Computed values

* NbGa3(101) [I4/mmm]/CdSe(11-20) [P63mc] junction: r2SCAN+rVV10 (remark: this method failed a lab check: work of separation) W_sep 1.27 J m⁻²
* Re(0001) in contact with niobium monoxide-type NbO(110): r2SCAN+rVV10 W_sep 3.63 J m⁻², adhesion work (no more than twice the surface energy of the metal) 3.63 J m⁻², angle of contact 82 °, interface spacing 2.01 angstrom